Calculations on CuCrSnSe4 (Imma) with DFT-r2SCAN (remark: other calculations of this phase find no net moment) yield a magnetic moment per formula unit of 2.99 μB. Calculations on KNa2Sb (Fm-3m) with r2SCAN+rVV10 yield a total magnetic moment of 0.00 μB per formula unit. With r2SCAN+rVV10, we obtain for ErPdIn (P-62m) (remark: 4f moments left out) a total spin moment of 0.00 μB/formula unit. With DFT-r2SCAN, we obtain for K2Na2NbW3O12 (Pmm2) a total magnetic moment of 0.00 μB per formula unit.